Calculated properties

compound, symmetry, method, result
B2Cu5Pd5, F-43m, r2SCAN, "bare Drude plasma energy 3.17 eV; plasmonic quality factor −ε_1/ε_2 at 633 nm 0.40; total solar absorptance of an opaque surface 36 %; daylight transmittance of a 10 nm film 24 %; mean ε2 over 800–2500 nm (interband only, no Drude term) 45"
Pt6Cu2B, Fm-3m, r2SCAN, "bare Drude plasma energy 4.80 eV; plasmonic quality factor −ε_1/ε_2 at 633 nm 0.73; total solar absorptance of an opaque surface 30 %; daylight transmittance of a 10 nm film 26 %; mean ε2 over 800–2500 nm (interband only, no Drude term) 61"
LaRuSn, Pnma, r2SCAN, bare Drude plasma energy 2.64 eV; lowest principal unscreened plasma frequency 2.27 eV; energy of the lowest plasmon mode 14.12 eV; total solar absorptance of an opaque surface 48 %; daylight transmittance of a 10 nm film 24 %; spectral extent of optical hyperbolicity 0.00 eV
CHf6, P-31m, r2SCAN, bare Drude plasma energy 2.40 eV; lowest principal unscreened plasma frequency 2.16 eV; energy of the lowest plasmon mode 8.78 eV; total solar absorptance of an opaque surface 46 %; daylight transmittance of a 10 nm film 21 %; spectral extent of optical hyperbolicity 0.00 eV
ordered Hf0.5Zr0.5PdCuAl, P-4m2, r2SCAN, bare Drude plasma energy 3.99 eV; energy of the lowest plasmon mode 15.13 eV; plasmonic quality factor −ε_1/ε_2 at 633 nm 0.17; total solar absorptance of an opaque surface 48 %; daylight transmittance of a 10 nm film 38 %; spectral extent of optical hyperbolicity 0.00 eV
Rh5Ge2As, Pbam, r2SCAN, bare Drude plasma energy 2.27 eV; lowest principal unscreened plasma frequency 2.10 eV; energy of the lowest plasmon mode 21.72 eV; total solar absorptance of an opaque surface 44 %; daylight transmittance of a 10 nm film 21 %; spectral extent of optical hyperbolicity 0.00 eV
Rh6Si4Zr, P-6m2, r2SCAN, bare Drude plasma energy 3.33 eV; lowest principal unscreened plasma frequency 3.07 eV; energy of the lowest plasmon mode 19.43 eV; total solar absorptance of an opaque surface 46 %; daylight transmittance of a 10 nm film 22 %; spectral extent of optical hyperbolicity 0.00 eV
Ba2GaZn3, Cm, r2SCAN, bare Drude plasma energy 2.46 eV; lowest principal unscreened plasma frequency 1.85 eV; energy of the lowest plasmon mode 9.48 eV; plasmonic quality factor −ε_1/ε_2 at 633 nm 0.12; total solar absorptance of an opaque surface 45 %; daylight transmittance of a 10 nm film 31 %
Au5Ta, P4/mmm, r2SCAN, bare Drude plasma energy 6.05 eV; lowest principal unscreened plasma frequency 5.06 eV; energy of the lowest plasmon mode 11.24 eV; plasmonic quality factor −ε_1/ε_2 at 633 nm 1.0; total solar absorptance of an opaque surface 31 %; daylight transmittance of a 10 nm film 36 %
CaGe2IrPt, I-4m2, r2SCAN, bare Drude plasma energy 4.05 eV; lowest principal unscreened plasma frequency 3.71 eV; energy of the lowest plasmon mode 15.04 eV; plasmonic quality factor −ε_1/ε_2 at 633 nm 0.01; total solar absorptance of an opaque surface 47 %; daylight transmittance of a 10 nm film 31 %
AgAuPt, C2/m, r2SCAN, bare Drude plasma energy 5.77 eV; lowest principal unscreened plasma frequency 5.28 eV; energy of the lowest plasmon mode 23.02 eV; plasmonic quality factor −ε_1/ε_2 at 633 nm 0.33; total solar absorptance of an opaque surface 36 %; daylight transmittance of a 10 nm film 25 %
Ca4GeZn3, R-3m, r2SCAN, bare Drude plasma energy 4.74 eV; lowest principal unscreened plasma frequency 4.57 eV; energy of the lowest plasmon mode 12.07 eV; plasmonic quality factor −ε_1/ε_2 at 633 nm 0.44; total solar absorptance of an opaque surface 36 %; daylight transmittance of a 10 nm film 34 %
MnRh2V, P4/mmm, r2SCAN, bare Drude plasma energy 5.30 eV; lowest principal unscreened plasma frequency 4.93 eV; energy of the lowest plasmon mode 10.99 eV; total solar absorptance of an opaque surface 36 %; daylight transmittance of a 10 nm film 11 %; spectral extent of optical hyperbolicity 0.00 eV
HfPtRhSc, F-43m, r2SCAN, bare Drude plasma energy 6.65 eV; energy of the lowest plasmon mode 2.33 eV; above-plasmon transparency window width 0.00 eV; plasmonic quality factor −ε_1/ε_2 at 633 nm 1.3; total solar absorptance of an opaque surface 37 %; daylight transmittance of a 10 nm film 63 %
Ga5Pt2Sc4, P2/m, r2SCAN, bare Drude plasma energy 4.00 eV; lowest principal unscreened plasma frequency 2.82 eV; energy of the lowest plasmon mode 13.50 eV; plasmonic quality factor −ε_1/ε_2 at 633 nm 0.42; total solar absorptance of an opaque surface 37 %; daylight transmittance of a 10 nm film 29 %
As3Pt4SnSr2, P-4m2, r2SCAN, bare Drude plasma energy 4.23 eV; lowest principal unscreened plasma frequency 3.28 eV; energy of the lowest plasmon mode 14.16 eV; plasmonic quality factor −ε_1/ε_2 at 633 nm 0.32; total solar absorptance of an opaque surface 43 %; daylight transmittance of a 10 nm film 40 %